formula & space group & theory & shear modulus [GPa] & Young's modulus [GPa] & Poisson ratio & density [g/cm³] & hydrostatic bulk modulus [GPa] & universal anisotropy index \\
\hline
PtZnSb & F$\bar{4}$3m & r2SCAN meta-GGA & 24.8 & 69.7 & 0.40 & 10.7 & 122 & 0.14 \\